DFT results

PaHTeS in R3m | r2SCAN+rVV10 | average Bader charge of Pa 2.09 e | average Bader charge of H -0.52 e | average Bader charge of Te -0.60 e | average Bader charge of S -0.98 e
full-Heusler Pd2ScSn | r²SCAN | unscreened plasma frequency 4.5 eV | rms Fermi velocity 0.57 ×10⁶ m/s | ω_log 7.6 meV | Allen–Dynes root-mean-square phonon frequency ω2 9.8 meV | λ⟨(ħω)²⟩ 72 meV² | median phonon energy weighted by α²F(ω)/ω 7.1 meV